Calculated properties

Calculations on a strontium-on-scandium antisite (Sr_Sc) in BiO6ScSr2 (P21/c) (in the growth that favours it most) with r²SCAN with HSE06 band edges (remark: further charges may be stable) yield a formation energy for EF in the middle of the band gap of 1.60 eV.